compound, symmetry, method, r2SCAN band gap before spin-orbit correction [eV], measured
CsTlHfF6, P312, r²SCAN, 5.51, -
AgSbSe2, C2/c, r²SCAN, 0.18, AgSbSe2 (Fm-3m): band gap 0.58 eV (298 K)
RaMg2As2, P-3m1, r²SCAN, 1.48, -
AgHg2AsO4, Pbam, r²SCAN, 1.19, -
Sr4Bi2O9, P2_1/c, r²SCAN, 1.49, -
AgH2F3, C2/c, r²SCAN, 2.74, -
K4GaBr7, C2, r²SCAN, 3.22, -